First-principles data

Calculations on AlMo7 (P4/mmm) with EAM (force field) yield a lowest optical phonon at the zone centre (negative if imaginary) of 142.9 cm⁻¹.